When Hf3Ni4Sb4 [Amm2] is calculated with r²SCAN+rVV10, the net moment m per formula unit is 0.00 μ_B.
We ran r²SCAN+rVV10 on AgI2Cl4 [Imm2] and found that its net moment m per formula unit is 0.13 μ_B.
When CuFe3Sb4Te4 [Pm] is calculated with SOGGA (remark: not the ground state), the net moment m per formula unit is 6.83 μ_B.
When AgRbSe [Pnma] is calculated with r²SCAN+rVV10, the net moment m per formula unit is 0.00 μ_B.
When Be2ZnRb2Te4 [Ibam] is calculated with r²SCAN+rVV10, the net moment m per formula unit is 0.00 μ_B.
We ran r²SCAN+rVV10 on CdNaBr3 [R3c] and found that its net moment m per formula unit is 0.00 μ_B.
When RbCaO7 [Pm] is calculated with DFT-r2SCAN (remark: the magnetic order is undecided), the net moment m per formula unit is 1.00 μ_B.
When K2Mn(SeO3)2 [R-3m] is calculated with r²SCAN+U, the net moment m per formula unit is 0.00 μ_B.
When Cu2AsF [P4122] is calculated with r²SCAN+rVV10, the net moment m per formula unit is 0.00 μ_B.
We ran DFT-r2SCAN on GaLiRb2F6 [R-3m] and found that its net moment m per formula unit is 0.00 μ_B.
We ran DFT-r2SCAN on Hf3MnRu2 [P4/mmm] and found that its net moment m per formula unit is 0.00 μ_B.
We ran r²SCAN+rVV10 on SrSe3 [P-4] and found that its net moment m per formula unit is 0.00 μ_B.
We ran DFT-r2SCAN on TmHg3 [P63/mmc] (remark: 4f moments left out) and found that its net moment m per formula unit is 0.00 μ_B.
We ran HSE12s on Co3Mn [P-6m2] and found that its net moment m per formula unit is 9.46 μ_B.
We ran DFT-r2SCAN on Mg3AsN [Cmcm] and found that its net moment m per formula unit is 0.00 μ_B.
When AgSnF8 [P2/c] is calculated with DFT-r2SCAN, the net moment m per formula unit is 0.00 μ_B.